Computed values

We ran an optimally tuned hybrid (PBE-based, with a spin-orbit correction) on ordered Sn₀.₇₅Ge₀.₂₅O₂ (space group Cmmm, orthorhombic) and found that its calculated smallest vertical gap minus fundamental gap at the optimally tuned hybrid level is 0.00 eV. We ran an optimally tuned hybrid (PBE-based, with a spin-orbit correction) on 4H-ZnS (space group P6₃mc, hexagonal) and found that its calculated smallest vertical gap minus fundamental gap at the optimally tuned hybrid level is 0.00 eV. We ran an optimally tuned hybrid (PBE-based, with a spin-orbit correction) on PtSnS (space group P2₁3, cubic) and found that its calculated smallest vertical gap minus fundamental gap at the optimally tuned hybrid level is 0.31 eV. We ran an optimally tuned hybrid (PBE-based, with a spin-orbit correction) on RbPO3 (space group P212121) and found that its calculated smallest vertical gap minus fundamental gap at the optimally tuned hybrid level is 0.00 eV.